compound	symmetry	case	method	Seebeck coefficient with 10²⁰ electrons per cm³ at 600 K, with scattering in proportion to the density of states [μV/K]	Seebeck coefficient with 10²⁰ holes per cm³ at 600 K, with scattering in proportion to the density of states [μV/K]
ThOTe	P4/nmm	temperature: 600, bands: hse06, doping: 20	Boltzmann transport with scattering in proportion to the density of states (r²SCAN's bands fitted to HSE06's, with spin-orbit coupling)	-71	32